[PET-OMat-S (machine-learned potential)] Ag2CdGeS4 (I-42m), -1% uniaxial strain along [100]: lowest ω_opt(Γ) (< 0 if imaginary) = 38.53 cm^-1